{"compound": "InPSe2S2", "space_group": "C2, No. 5", "method": "r2SCAN+SOC", "hole-band spin splitting [meV]": 0.00, "spin-splitting parameter α of the valence band [eV Å]": 0.11, "spin-splitting energy ΔE (CB) [meV]": 7, "k-linear conduction-band spin-splitting coefficient [eV Å]": 0.12}
{"compound": "CdZnTe2", "space_group": "Cm", "system": "electrons", "method": "r2SCAN+SOC", "thermoelectric power (TEP) at 900 K with doping of 1e+18 per cubic centimetre [uV/K]": -354, "thermoelectric power (TEP) at 900 K with doping of 1e+19 per cubic centimetre [uV/K]": -174, "thermoelectric power (TEP) at 900 K with doping of 1e+20 per cubic centimetre [uV/K]": -80}
{"compound": "V3WRu2", "space_group": "P4/mmm, No. 123", "method": "r²SCAN", "C11 [GPa]": 440, "C12 [GPa]": 184, "C13 [GPa]": 171, "C33 [GPa]": 430, "C44 [GPa]": 103, "C66 [GPa]": 105}
{"compound": "Mg3MnN4", "space_group": "Pmn21, No. 31", "system": "for T = 300 K", "method": "r²SCAN", "lattice thermal conductivity along the a axis [W m⁻¹ K⁻¹]": 25, "phonon thermal conductivity along b [W m⁻¹ K⁻¹]": 19, "lattice thermal conductivity along the c axis [W m⁻¹ K⁻¹]": 24}
{"compound": "NaZnBiSb", "space_group": "I4/mmm, No. 139", "method": "r²SCAN", "modulus of rigidity [GPa]": 12, "Young's modulus E [GPa]": 31}
{"compound": "BaPr2In2O7", "space_group": "P42/mnm, No. 136", "method": "HSE06", "remark": "4f levels left out", "theoretical electronic band gap [eV]": 4.03}
{"compound": "Ba2SnTe3", "space_group": "Pnma", "method": "r2SCAN+rVV10", "flatness of the Wulff construction": 1.05, "particle sphericity from the Wulff construction": 0.931}
{"compound": "BeZn4Se3Te2", "space_group": "Imm2, No. 44", "system": "[010] axis strained uniaxially by -1%", "method": "r²SCAN", "E(ε) − E(0) [meV per atom]": 0.632, "uniaxial tensile stress (negative in compression) [GPa]": -0.855}
{"compound": "SrCaSi", "space_group": "Pnma, No. 62", "method": "an optimally tuned hybrid (PBE-based, with a spin-orbit correction)", "theoretical band gap indirectness (E_dir − Eg) from the optimally tuned hybrid [eV]": 0.02}
{"compound": "NiPtP", "space_group": "Pmn21, No. 31", "method": "r²SCAN", "Ni–P nearest-neighbor distance [Å]": 2.20, "Pt–P nearest-neighbor distance [Å]": 2.35}
{"compound": "NaIn2BiI6", "space_group": "R3, No. 146", "system": "iodine-site bromine (site 1 of 2), doped with 16.7% bromine", "method": "HSE06", "theoretical largest eigenvalue gap in the neighborhood of the Fermi level [eV]": 2.652, "theoretical energy gap between occupied and unoccupied states [eV]": 2.652}
{"compound": "K2Nb3Se6", "space_group": "Amm2, No. 38", "method": "r²SCAN", "density [g/cc]": 5.10, "decomposition energy (negative if stable) [meV per atom]": 6, "atomization energy per atom [eV per atom]": 4.50, "electronic density of states at the Fermi level N(EF) [per eV per atom]": 0.42}
{"compound": "ZrOs on a β-Ga2O3(001) substrate", "method": "r²SCAN", "areal energy density of the interface [J m-2]": -0.50}
{"compound": "TiCoIn", "space_group": "P-62m, No. 189", "method": "r²SCAN", "Co–In nearest-neighbor distance [Å]": 2.56, "Ti–Co nearest-neighbor distance [Å]": 2.73}
{"compound": "Ag3TaSe3S", "space_group": "R3m", "method": "r2SCAN+rVV10", "E_hull [meV per atom]": 37, "atomization energy per atom [eV per atom]": 4.08, "density [g/cc]": 5.63, "formation energy with SOC [eV per atom]": -0.448}
{"compound": "Al2(CN2)3", "space_group": "R-3c, No. 167", "system": "aluminum-site silicon, reservoirs: phases into which the host would decompose", "method": "r2SCAN with HSE06 band edges", "ΔEf(q = +1) with the Fermi energy at the VBM [eV]": -0.34}